Calculated properties

Compound, Space group, Theory, Unit cell volume (18 atoms) [Å³], Volume per atom [Å³]
HfTi4N4, I4/m, r2SCAN meta-GGA, 197.1, 10.95